Simulation summary

crystal, space group, case, theory, result
NaLi3N, R3m, -, r2SCAN+rVV10, smallest principal value of ħω_p 0.26 eV; α_sol (flat surface) 57 %; negative of the ratio of the real to the imaginary part of the permittivity at 1550 nm 3.85; reflectivity R(λ = 1550 nm) 69 %; polarization-dependent reflectance difference (1550 nm) 68 points
AgIBr, P-1, "wavelength: 700, thickness: 10", DFT-r2SCAN, smallest principal value of ħω_p 0.62 eV; optical transmission window width above the lowest-energy plasmon 1.06 eV; reflectivity R(λ = 700 nm) 45 %; negative of the ratio of the real to the imaginary part of the permittivity at 700 nm 0.64; CIELAB lightness 71; a* (CIE 1976 L*a*b*) 0.00
BaAuGe, P63/mmc, -, DFT-r2SCAN, smallest principal value of ħω_p 1.55 eV; α_sol (flat surface) 49 %; negative of the ratio of the real to the imaginary part of the permittivity at 633 nm 0.20; reflectivity R(λ = 633 nm) 53 %; luminous transmittance in daylight (10 nm film) 40 %; polarization-dependent reflectance difference (633 nm) 29 points
LuN6, P63/m, -, DFT-r2SCAN, smallest principal value of ħω_p 0.99 eV; α_sol (flat surface) 51 %; negative of the ratio of the real to the imaginary part of the permittivity at 800 nm 2.03; reflectivity R(λ = 800 nm) 70 %; luminous transmittance in daylight (10 nm film) 53 %; polarization-dependent reflectance difference (800 nm) 13 points